Calculated properties

Q: What does PBE give for trigonal MoW2HfN4 [P3m1, No. 156]?
A: The volume of the unit cell (Z = 1) is 84.62 Å³.